Computed values

When GeTeS [#14] is calculated with r²SCAN+rVV10, without spin-orbit coupling, averaged at 300 K, over all directions, the mean hole mass is 1.46 mₑ.
When the 121Sb Mössbauer resonance in Y5Sb3 [#193] is calculated with r²SCAN+rVV10, the isomer shift against InSb (Sb) is 1.68 mm/s, the quadrupole coupling (Sb) is -2.93 mm/s, the field gradient Vzz (Sb) is 6.68 ×10²¹ V/m² and the field gradient's asymmetry (Sb) is 0.18.
We ran r²SCAN on Sc3Y4 [#148] and found that its mean Bader charge (Y) is 0.53 e and its mean Bader charge (Sc) is -0.70 e.
When the K0.5Ag0.5TaO3/K0.5Na0.5NbO3 heterojunction (substrate: K0.5Ag0.5TaO3(001)) is calculated with a dielectric-dependent hybrid+SOC (remark: this method failed a lab check: barrier for electrons), the electron barrier from the first layer into the second is -0.662 eV.
When NpGeBr6 [#12] is calculated with r²SCAN+rVV10 shifted to the HSE06 gap, the theoretical onset above band gap is 0.12 eV, the onset of direct absorption at 10 per μm is 2.83 eV, the direct absorption at 589 nm is 1.7 per μm and the efficiency of an ideal solar cell 0.5 μm thick by direct absorption is 18.8 %.
When MnCs2GeBr6 [#225] is calculated with r²SCAN+U+rVV10 shifted to the HSE06 gap, the onset of direct absorption at 10 per μm is 3.46 eV, the direct absorption at 589 nm is 0.00 per μm and the efficiency of an ideal solar cell 0.5 μm thick by direct absorption is 3.7 %.
We ran r²SCAN on Ag2Ca4Ba [#11] and found that its magnetic moment is 0.0 μB/atom.
We ran r²SCAN+rVV10 on C15H16AgN3O3S [#2] and found that its mean Bader basin volume (Ag) is 20.7 Å³, its mean Bader basin volume (C) is 9.6 Å³, its mean Bader basin volume (O) is 16.7 Å³, its mean Bader basin volume (N) is 13.0 Å³, its mean Bader basin volume (H) is 6.0 Å³ and its mean Bader basin volume (S) is 21.2 Å³.
When In3Zr [#139] is calculated with r²SCAN, the plasma frequency is 4.48 eV, the rms Fermi velocity is 7.26 ×10⁵ m/s, the resistivity times mean free path is 18.5 ×10⁻¹⁶ Ω m², the lowest plasma frequency is 4.16 eV, the highest plasma frequency is 4.63 eV and the resistivity times mean free path along best axis is 18.0 ×10⁻¹⁶ Ω m².
We ran r²SCAN on Cu3Mg4 [#191] and found that its mean Bader basin volume (Mg) is 7.6 Å³ and its mean Bader basin volume (Cu) is 22.8 Å³.
When BiScBa [#139] is calculated with r²SCAN+rVV10, the nearest neighbours (Sc–Bi) is 3.16 Å and the nearest neighbours (Ba–Bi) is 3.55 Å.
When FeRbFr2F6 [#225] is calculated with r²SCAN+U shifted to the HSE06 gap, the onset of direct absorption at 10 per μm is 6.57 eV, the direct absorption at 589 nm is 0.00 per μm and the efficiency of an ideal solar cell 0.5 μm thick by direct absorption is 0.0 %.
We ran PBEsol on Ge3Si7 [#8] (on the lattice of Sn3Si7) (remark: doubtful) and found that its electron effective mass is 0.17 m_e.
When Zn7Ga [I4/mmm] is calculated with r²SCAN, the colour CIELAB (L*) is 95, the colour CIELAB (a*) is 4, the colour CIELAB (b*) is 7 and the colour CIELAB (C*) is 8.
We ran r²SCAN+SOC on TiCu2Ag2S4 [#121] and found that its undoped conductivity over relaxation time (a, 900 K) is 0.00030 ×10¹⁸ per Ω m s and its undoped conductivity over relaxation time (c, 900 K) is 0.00032 ×10¹⁸ per Ω m s.
When the Si(111)/GeSb2Te4(0001) heterointerface is calculated with r²SCAN+rVV10 with HSE06 band edges, the conduction offset (film less substrate) is 0.809 eV.
When Mg2SiGeO6 [#12] is calculated with MACE-MPA-0 (machine-learned potential), the bulk modulus is 183 GPa.
We ran r²SCAN+U on Mn2La2RaO7 [#139] and found that its interband ε2 (0.5 eV) is 3.5, its interband ε2 (0.75 eV) is 4.1, its interband ε2 (1 eV) is 3.3, its interband ε2 (1.25 eV) is 9.7, its interband ε2 (1.5 eV) is 3.5 and its interband ε2 (2 eV) is 1.7.
We ran r²SCAN on PtIrYGe2 [#129] and found that its electrons per atom (filled shells, Ge 4s) is 1.4, its band centre from the Fermi level (filled shells, Ge 4s) is -9.63 eV, its electrons per atom (filled shells, Ge 4p) is 2.9 and its band centre from the Fermi level (filled shells, Ge 4p) is -4.33 eV.
When p-type carriers in Pb2O4C [#19] is calculated with r²SCAN+SOC, the Seebeck coefficient at 600 K (doping 1e+18 per cm³) is 727 μV/K, the Seebeck coefficient at 600 K (doping 1e+19 per cm³) is 529 μV/K, the Seebeck coefficient at 600 K (doping 1e+20 per cm³) is 331 μV/K and the Seebeck coefficient at 600 K (doping 1e+21 per cm³) is 143 μV/K.
When V2NiCeO8 [#164] is calculated with r²SCAN+U, the effective density of valence states at 300 K is 1.7e+20 per cm³, the distance to the next valence band of its spin is 0.00 eV and the distance to the valence top of the other spin is 0.39 eV.
When HfSe3 [#63] is calculated with r²SCAN+rVV10, the energy above hull is 7 meV/atom, the cohesive energy is 4.86 eV/atom, the density is 7.18 g/cm³ and the formation energy with spin-orbit coupling is -1.162 eV/atom.
When B on C's site next to a vacancy of Si in 4H-SiC [P63mc] is calculated with HSE06 (remark: B_C–v_Si(0) can rearrange into a lower defect; B_C–v_Si can rearrange into a lower defect), the transition level above valence band (+3/0) is 0.25 eV and the transition level below conduction band (+3/0) is 2.89 eV.
When a (10-10) film of CaLa2Te3 (about 12 Å thick ({211} on the underlying cubic axes), with Y for the outermost La) is calculated with PBEsol, the mean distance to the nearest neighbour is 3.027 Å, the height between the outermost atoms is 10.17 Å and the distance from a replaced site to the nearest atom of the rest of the film is 2.909 Å.
When NaIn3P2Se2 [P-4m2] is calculated with PBEsol (remark: doubtful), the mean electronic relative permittivity is 7.788 and the long-wavelength refractive index (mean over directions) is 2.791.
When BiAgSrBa [#216] (at 300 K) is calculated with r²SCAN+rVV10, the median free path (heat carriers) is 6.4 nm, the median speed (heat carriers) is 1.3 km/s and the median lifetime (heat carriers) is 5.2 ps.
When In4GeS3 [I4/mmm] is calculated with r²SCAN (remark: metallic, and in good metals electrons carry most of the heat), the bulk over shear modulus is 1.97, the longitudinal sound speed is 4.38 km/s, the transverse sound speed is 2.41 km/s, the mean sound speed is 2.68 km/s, the Debye temperature is 285 K and the minimum lattice thermal conductivity is 0.65 W/(m K).
We ran r²SCAN+rVV10 on Ca4BaSe5 [#12] and found that its energy above hull is 38 meV/atom, its cohesive energy is 4.77 eV/atom and its density is 4.14 g/cm³.
We ran HSE06 on O vacancy in amorphous ZrO2 (mean over sites, Fermi level at the valence band's top, against O2 molecules) (remark: this method failed its lab check; a learned potential made the glass) and found that its formation energy (charge +2) is -2.85 eV, its formation energy (charge +1) is 1.40 eV, its formation energy (charge 0) is 5.76 eV and its formation energy (charge -1) is 10.39 eV.
When Mn2FeF6 [P42/mnm] is calculated with r²SCAN+U, the magnetic moment is 0.0 μB/atom.
We ran r²SCAN on Ca2CN2F2 [#164] (at 600 K) and found that its lattice thermal conductivity (a) is 3.7 W/(m K), its lattice thermal conductivity (b) is 3.7 W/(m K) and its lattice thermal conductivity (c) is 2.4 W/(m K).
When Ga4La3Ge4 [#71] is calculated with r²SCAN, the formation energy is -0.6 eV/atom.